Computed values

| compound | symmetry | case | theory | energy of cleavage [J m-2] |
|---|---|---|---|---|
| BSe (boron monoselenide) | P-3m1 | 2D sheet, 2-layer-thick film | DFT-LDA | 0.1 |
| InGaSe3 | C2/m | 2D sheet, 1 monolayer | PET-OMat-S+D3(BJ) (machine-learned potential) | 0.4 |
| Hf2NbSnS8 | P2/m | 2D sheet, 1 monolayer | rVV10 | 0.4 |
| WMoSSe3 | P21/m | sheet, 2 layers | r2SCAN+D3(BJ)-ATM | 0.3 |
| WVS4 | Pmma | 2D sheet, 1 monolayer | r2SCAN+D3(BJ) | 0.5 |
| LuSbI6 | C2 | 2D sheet, 1 monolayer | rVV10 | 0.3 |
| Hf3S2Se2Te2 | C2 | sheet, 1 layer | HSE06+D3 | 0.2 |
| Na2TcI6 | R-3 | 2D sheet, 2-layer-thick film | r2SCAN+rVV10 | 0.2 |
| Mo2S2SeTe | C2/m | 2D sheet, 3-layer-thick film | HSE06+D3 | 0.4 |
| PtSe4 | P21/c | sheet, 2 layers | rVV10 | 0.5 |
| Ta2NiS4 | P-3m1 | 2D sheet, 1 monolayer | DFT-LDA | 0.2 |